Compound	Symmetry	System	Functional	Result
romarchite (tin monoxide)	-	K-on-Sn substitution complexed with an Y-on-Sn substitution (K_Sn–Y_Sn)	DFT-HSE06	μ_spin(q = 0) 0 μ_B
Na3Ca2RuO6	C2/m	-	DFT-r2SCAN	electron effective mass mn* (density of states) 13 m_0; NC (300 K) 1.2e+21 cm⁻³; separation between the lowest conduction band and the next one of the same spin 0.00 eV; effective hole mass 6.1 m_0; valence-band density-of-states effective mass 6.0 m_0; effective valence band density of states (300 K) 3.7e+20 cm⁻³
sapphire (alumina)	-	Mg-on-Al substitution complexed with a N-on-O substitution (Mg_Al–N_O)	DFT-r2SCAN	E(+2/+3) - E_VBM 0.14 eV; E(+1/+2) - E_VBM 0.51 eV; E(0/+1) - E_VBM 0.57 eV; E(−1/0) - E_VBM 1.21 eV
CuMgIn2Te4	I-42m	-	r2SCAN+rVV10	ρ × λ (worst axis) 45.2 ×10⁻¹⁶ Ω m²